Computed values

At the r2SCAN+rVV10 level, Sb2Se2S [Pnma] shows a shear modulus μ of 14 GPa and a tensile modulus of 35 GPa.
According to rVV10, Nb2SnC MAX phase has an isotropic modulus of rigidity of 76.8 GPa, a polycrystalline elastic modulus E of 198 GPa, an isotropic Poisson ratio ν of 0.287, an elastic stiffness coefficient c11 of 241 GPa, an elastic stiffness coefficient c12 of 92.9 GPa and an elastic stiffness coefficient c13 of 121 GPa. Measurements on it find a Young's modulus of 216 GPa (211 MAX phase).
At the r2SCAN+rVV10 level, RbLiPtCl6 [P312] shows a magnitude of e²qQ/h at the Li site of 0.025 MHz, a highest NQR transition frequency for Li of 0.013 MHz, a zz component of the Cl electric-field-gradient tensor in its principal axis system of 27.3 ×10²¹ V/m², an asymmetry parameter of the electric field gradient at Cl of 0.15, a magnitude of e²qQ/h at the Cl site of 53.9 MHz and a highest NQR transition frequency for Cl of 27.1 MHz.
At the r2SCAN+U and HSE06 level, CaCrTi(PO4)3 [R3c] shows a maximum longitudinal piezoelectric modulus e of 0.16 C/m2, a maximum longitudinal piezoelectric strain coefficient of 0.8 pC/N, a maximum piezoelectric strain constant in shear of 1.5 pC/N, a magnitude of the hydrostatic piezoelectric coefficient dh of 0.9 pC/N, a longitudinal g_max of 9.1 mV m/N and a max. coupling kt² of 0.1 %.
At the r2SCAN+rVV10 shifted to the HSE06 gap level, BaH2S8 [P-1] shows a photon energy at which the direct absorption coefficient reaches 1 μm⁻¹ of 3.16 eV, a computed absorption onset relative to the band gap of 0.20 eV, a photon energy at which the direct absorption coefficient reaches 10 μm⁻¹ of 3.61 eV, an α at 589 nm (direct transitions only) of 0.00 per μm and a η_max of an ideal 0.5 μm thick solar cell (direct transitions only) of 2.8 %.
At the r2SCAN + spin-orbit coupling level, hole transport in SiSeS [C2/m] shows a maximum S²σ/τ at 300 K of 10 ×10¹⁰ W/(m K² s), a maximum S²σ/τ at 600 K of 22 ×10¹⁰ W/(m K² s) and a maximum S²σ/τ at 900 K of 31 ×10¹⁰ W/(m K² s).
At the r2SCAN level, Li4Ca2MgSi2N6 [C2/m] shows a zz component of the Li electric-field-gradient tensor in its principal axis system of 0.129 ×10²¹ V/m², an asymmetry parameter of the electric field gradient at Li of 0.53, a magnitude of e²qQ/h at the Li site of 0.125 MHz, a highest NQR transition frequency for Li of 0.065 MHz, a zz component of the Ca electric-field-gradient tensor in its principal axis system of -1.55 ×10²¹ V/m² and an asymmetry parameter of the electric field gradient at Ca of 0.45.
At the r2SCAN level, GdYb(PO4)2 [I-4m2] shows an E(VB) − E(VB−1) in the spin channel of the valence-band maximum of 0.00 eV.
At the r2SCAN level, Tm2O2(CN2) [P-3m1] shows a Tm c-axis RMS displacement at 298 K of 0.066 Å, a r.m.s. amplitude of thermal vibration of Tm transverse to the c-axis at T = 298 K of 0.067 Å, a C c-axis RMS displacement at 298 K of 0.071 Å, a r.m.s. amplitude of thermal vibration of C transverse to the c-axis at T = 298 K of 0.087 Å, an O c-axis RMS displacement at 298 K of 0.076 Å and a r.m.s. amplitude of thermal vibration of O transverse to the c-axis at T = 298 K of 0.076 Å.
At the r2SCAN level, SrHfF6 [Cmme] shows an average volume of strontium atoms by Bader partitioning of 16.6 Å3, an average volume of hafnium atoms by Bader partitioning of 9.2 Å3 and an average volume of fluorine atoms by Bader partitioning of 13.8 Å3.
According to HSE06+D3, C3H7NO2 [P-1] (remark: doubtful: two programs disagree under rVV10) has a directional harmonic mean hole mass ⟨1/mh*⟩⁻¹ of 6.998 m₀.
According to HSE06, LaAg2Al2 [I4/mmm] (on the lattice of LaAg2Sn2) has a computed band-gap energy of 0.00 eV.
At the r2SCAN level, Nb2GaC [R3m] shows a shear modulus μ of 115 GPa, a tensile modulus of 287 GPa, a Poisson's ratio (μ) of 0.25, a mass density of 7.71 g/cm^3, a bulk modulus of 189 GPa and a universal anisotropy of 0.20. In the lab, Nb2GaC (P63/mmc) shows a density of 7.73 g/cm³.
At the r2SCAN level, Fr3(B12H12)Cl [R-3m] shows an average QTAIM charge of Fr of 0.89 e, an average QTAIM charge of B of 0.50 e, an average QTAIM charge of H of -0.66 e and an average QTAIM charge of Cl of -0.86 e.
According to r2SCAN with HSE06 band edges, Ag2BiSbSe4 [Imma] has a Fermi-level limit for hole doping measured upward from the top of the valence band of -0.25 eV and an n-type doping limit below the CBM of 0.51 eV.
At the B1WC level, Mg2Hg3ZnS6 [P3m1] shows a computed direct gap Eg,dir of 1.498 eV.
At the r2SCAN level, La6Cu5Al [Cmmm] shows a L* of 79, a redness (a*) of -1, a b* coordinate in CIELAB colour space of 1 and a C* of 2.
At the r2SCAN level, NbCoAl [P-62m] shows a bare plasma frequency ωpl of 1.21 eV, an rms electron group velocity at EF of 2.52 ×10⁵ m/s, a resistivity–mean free path product (ρλ) of 91.6 ×10⁻¹⁶ Ω m², a smallest intraband plasma frequency of 1.08 eV, a maximum plasma frequency of 1.27 eV and a best-axis ρλ of 85.8 ×10⁻¹⁶ Ω m².
At the r2SCAN level, SrLa(BO3)2 [C2/c] shows a mass density of 4.14 g/cm^3.
At the r2SCAN+U+rVV10 level, anatase TiO2 (no spin) shows a mass density of 3.88 g/cm^3. Measurements on TiO2 (anatase, I41/amd) find a density of 3.9 g/cm³ (theoretical density).
According to PBEsol+D3, BaSrTl2I6 [R3] (+3% uniaxial strain along [0001]) (remark: doubtful: it relaxed to a cell whose proportions differ from the given one's by over 8%) has a V/N of 45.4 Å^3/atom.
According to r2SCAN+rVV10, Tl2CeAs2O6 [C2/m] has an average QTAIM charge of Tl of 0.73 e, an average QTAIM charge of Ce of 2.45 e, an average QTAIM charge of As of 1.72 e and an average QTAIM charge of O of -1.22 e.
According to r2SCAN, KMn5Se8 [C2/m] has an average QTAIM charge of K of 0.84 e, an average QTAIM charge of Mn of 1.19 e and an average QTAIM charge of Se of -0.85 e.
At the HSE06 level, TlAgTe3 [C2/c] shows a computed smallest direct gap of 1.27 eV, a computed band gap in the presence of spin-orbit coupling of 0.79 eV and a computed min. direct gap (incl. SOC) of 1.17 eV.